DFT results

Crystal & Symmetry & Method & Remark & Share of the crystal's semilocal gap that the face keeps [%] \\
\hline
Mg$_{12}$Sb$_{3}$AsN$_{4}$ & P4/mmm & derived from a search for surface states (r2SCAN+rVV10) & may differ on a face or cut of like energy & 75 \\